formula, space group, method, remark, result
CaZrNi2Bi2 intermetallic, P-4m2, r2SCAN meta-GGA, -, unit cell volume (6 atoms) 128.2 Å³
pyrophanite (TiMnO3), -, MACE-MPA-0 (machine-learned potential), not the ground state, unit cell volume (hexagonal axes) 342.7 Å³; number of formula units Z 6
Al4TeSeS2, P3m1, PET-OMat-S+D3(BJ) (machine-learned potential), -, cell volume V 387.5 Å³; number of atoms in the cell 16
GaAlNP, P3m1, r2SCAN meta-GGA, -, cell volume (Z = 2) 122.3 Å³; volume per atom 15.28 Å³
MoTeO6, P321, r2SCAN+U, -, volume of the conventional unit cell (Z = 3) 335.5 Å³
Ra3In2O5I2, I4/mmm, r2SCAN+rVV10, -, unit-cell volume (Z = 2) 543.4 Å³
LaPtSi3 (lanthanum platinum silicide), I4mm, DFT (PBEsol), -, volume of the conventional unit cell (Z = 2) 179.8 Å³
Si2N2O, Cmc21, vdW-DF, -, volume of the conventional unit cell (20 atoms) 243.2 Å³
Hf2N (hafnium nitride), Pnnm, r2SCAN meta-GGA, -, volume of the conventional unit cell (6 atoms) 91.90 Å³
Cd3Hg2Te5 (cadmium mercury telluride), Imm2, r2SCAN meta-GGA, -, volume of the conventional unit cell 707.1 Å³; number of formula units Z 2; volume per atom 35.35 Å³
MnCoPd, P3m1, DFT (PBEsol), -, unit cell volume (3 atoms) 38.25 Å³; volume per atom 12.75 Å³
Pb4SSeTe2, Pm, r2SCAN meta-GGA, -, cell volume V 268.4 Å³; number of formula units Z 1
Hf5Te4 (hafnium telluride), I4/m, DFT (PBEsol), -, cell volume V (Z = 2) 419.9 Å³
C40 NbSi2, P6422, r2SCAN meta-GGA, -, unit cell volume (9 atoms) 130.8 Å³; volume per atom 14.54 Å³
BaBi2Nb2O9 (barium bismuth niobium oxide), Fmm2, HSE06 hybrid DFT, -, volume of the conventional unit cell (112 atoms) 1620 Å³
NbW6Al intermetallic, C2/m, r2SCAN+SOC, -, cell volume V (16 atoms) 255.7 Å³